DFT results

ZnCuIr2 (P4mm, no. 99), under uniaxial strain of +1.5% in the [100] direction
functional: DFT (PBEsol)
lowest ω_opt(Γ) (< 0 if imaginary): 114.2 1/cm

TaF4 (I4/mmm, no. 139), biaxially strained by -3% in the (001) plane, cell otherwise fixed
functional: r2SCAN+D3(BJ)
lowest ω_opt(Γ) (< 0 if imaginary): 113.9 1/cm

Mo3Nb2Al (Cmmm, no. 65)
functional: DFT (PBEsol)
lowest ω_opt(Γ) (< 0 if imaginary): 120.0 1/cm

SrCs2F4 (I4/mmm, no. 139), (001) plane strained biaxially by -0.5%
functional: HISS+SOC
lowest ω_opt(Γ) (< 0 if imaginary): 24.50 1/cm